Simulation summary

Within r2SCAN meta-GGA, BaCu6Te6S [#3] is found to have a unit cell volume (14 atoms) of 333.3 Å³ and a volume per atom of 23.81 Å³.
Within MACE-MPA-0 (machine-learned potential), In3GaN2As2 [Cmm2] is found to have a unit cell volume of 326.2 Å³ and a number of formula units Z of 2.
YSI [#59] was studied in r2SCAN+D3, where its cell volume V equals 205.4 Å³ and its number of formula units Z equals 2.
In4NPAs2 [#156] was studied in GFN1-xTB (tight binding), where its unit cell volume (Z = 1) equals 196.9 Å³.
Cr3Si-type Nb3Al was studied in PET-OMat-S (machine-learned potential), where its unit cell volume equals 141.7 Å³, its number of formula units Z equals 2 and its volume per atom equals 17.71 Å³.
Within DFT-LDA, TaNbO5 [#25] is found to have a unit cell volume (14 atoms) of 189.4 Å³.
Within DFT (PBEsol), LiMgPdCu [#129] is found to have a cell volume (Z = 2) of 110.7 Å³ and a volume per atom of 13.84 Å³.
Within DFT-LDA, Mg6Ir2Rh [#164] is found to have a cell volume of 142.0 Å³ and a number of formula units Z of 1.
Within r2SCAN+rVV10, LaPo2 [#129] is found to have a cell volume (Z = 2) of 207.7 Å³.
Within PET-OMAD-S (machine-learned potential), CsRbV2N4 [#216] is found to have a cell volume V of 561.8 Å³ and a number of atoms in the cell of 32.
Within r2SCAN meta-GGA, Hf4Zr5N10 [#194] is found to have a volume of the unit cell of 457.9 Å³ and a number of formula units Z of 2.
Within r2SCANh, CaSnSiO5 [C2/c] is found to have a conventional cell volume of 389.4 Å³ and a number of atoms in the cell of 32.
Within r2SCAN+D3(BJ), CsTiO6Br [#149] is found to have a conventional cell volume (9 atoms) of 146.6 Å³.
Within PBE+U, Na2MnRhF7 [#74] is found to have a conventional cell volume (Z = 4) of 614.7 Å³.
Within r2SCAN meta-GGA, CdPdTeO6 [#163] is found to have a unit-cell volume (18 atoms) of 223.4 Å³.
Within EAM (force field), CuAl7 [#65] is found to have a unit-cell volume of 256.7 Å³ and a number of formula units Z of 2.